{"compound": "Pb2Sn3O8", "space_group": "C2/m, No. 12", "method": "DFT-r2SCAN", "unit cell volume (26 atoms) [Å³]": 408.2}
{"compound": "Zn2P4O12·8H2O", "space_group": "P-1, No. 2", "method": "DFT-r2SCAN", "unit cell volume (Z = 1) [Å³]": 401.9}
{"compound": "Ba2NiGe", "space_group": "Cm, No. 8", "method": "DFT-HSE06", "volume of the conventional unit cell (Z = 2) [Å³]": 294.9}
{"compound": "Mg3Cd5", "space_group": "P3m1, No. 156", "method": "MACE-MPA-0 (machine-learned potential)", "conventional cell volume [Å³]": 180.3, "number of formula units Z": 1}
{"compound": "MgGeP2 (magnesium germanium diphosphide)", "space_group": "I-42d, No. 122", "method": "DFT-r2SCAN", "unit-cell volume (Z = 4) [Å³]": 351.8}
{"compound": "BaSrCaAg", "space_group": "P4mm, No. 99", "method": "DFT-r2SCAN", "unit cell volume [Å³]": 165.1, "number of atoms in the cell": 4}
{"compound": "Cs2LiIrBr6", "space_group": "P-3m1, No. 164", "method": "DFT-PBEsol", "unit cell volume (10 atoms) [Å³]": 306.6}
{"compound": "Al2InGa3As6", "space_group": "Cm, No. 8", "method": "DFT-PBEsol", "unit cell volume [Å³]": 567.3, "number of atoms in the cell": 24, "volume per atom [Å³]": 23.64}
{"compound": "BaSn2As2", "space_group": "R-3m, No. 166", "method": "rev-vdW-DF2", "unit-cell volume (hexagonal axes) [Å³]": 446.6, "number of formula units Z": 3}
{"compound": "ScGa2N3", "space_group": "P3m1, No. 156", "method": "DFT (LDA)", "volume of the unit cell [Å³]": 72.56, "number of formula units Z": 1}
{"compound": "GdNi2O4", "space_group": "Fd-3m, No. 227", "method": "DFT-r2SCAN", "unit-cell volume [Å³]": 654.1, "number of atoms in the cell": 56, "volume per atom [Å³]": 11.68}
{"compound": "Rb6K2Na3InAl4F24", "space_group": "R-3m, No. 166", "method": "DFT-r2SCAN", "volume of the conventional unit cell (hexagonal axes, 120 atoms) [Å³]": 1781}
{"compound": "Au3Cd", "space_group": "Pm-3m, No. 221", "method": "AM05", "cell volume V (Z = 1) [Å³]": 69.96, "volume per atom [Å³]": 17.49}
{"compound": "NiIn4", "space_group": "Ccce", "method": "DFT-PBE", "unit cell volume (20 atoms) [Å³]": 471.0, "volume per atom [Å³]": 23.55}
{"compound": "BaTaPO2", "space_group": "P4/mmm", "method": "TPSS", "volume of the conventional unit cell [Å³]": 86.68, "number of formula units Z": 1, "volume per atom [Å³]": 17.34}
{"compound": "VRhZn", "space_group": "P4/nmm, No. 129", "method": "DFT-r2SCAN", "unit-cell volume [Å³]": 80.34, "number of atoms in the cell": 6}
{"compound": "SnZrO3", "space_group": "Pm-3m, No. 221", "method": "PET-OMAD-S (machine-learned potential)", "volume of the unit cell [Å³]": 70.21, "number of atoms in the cell": 5}
{"compound": "Pt3Al", "space_group": "I4/mcm", "method": "DFT-PBEsol", "unit cell volume [Å³]": 232.8, "number of formula units Z": 4}
{"compound": "ScRuNiGa", "space_group": "F-43m, No. 216", "method": "DFT-PBEsol", "cell volume V (Z = 4) [Å³]": 222.0, "volume per atom [Å³]": 13.87}
{"compound": "BaPAs", "space_group": "P21/m, No. 11", "method": "SevenNet-0 (machine-learned potential)", "cell volume [Å³]": 170.1, "number of formula units Z": 2}
{"compound": "Mo2InC", "space_group": "P-6m2, No. 187", "method": "BLYP", "volume of the unit cell [Å³]": 61.26, "number of formula units Z": 1, "volume per atom [Å³]": 15.32}
{"compound": "CuZnCdScS4", "space_group": "I-4, No. 82", "method": "DFT-PBE", "unit-cell volume [Å³]": 353.1, "number of atoms in the cell": 16}
{"compound": "PbFeF7", "space_group": "Cmcm, No. 63", "method": "r2SCAN+U", "unit cell volume [Å³]": 509.4, "number of formula units Z": 4, "volume per atom [Å³]": 14.15}
{"compound": "β-disodium disulfide", "method": "DFT-PBE", "unit cell volume (8 atoms) [Å³]": 180.8, "volume per atom [Å³]": 22.60}